{"compound": "Ba2TbGaSe5", "space_group": "Cmc21", "method": "DFT-HSE06", "unit-cell volume [Å³]": 1073, "number of atoms in the cell": 36}